Task: estimate the r2SCAN result for orthorhombic ordered Ba0.5Ca0.5O (space group No. 62).
Answer: electron effective mass along the b axis 0.58 m_e, c-axis electron effective mass 0.86 m_e and electron effective mass along a 0.93 m_e

Q: What does r2SCAN give for tetragonal V2MnFe (space group No. 123)?
A: The interband contribution to ε2 at 3 eV is 20 and the interband contribution to ε2 at 5 eV is 9.8.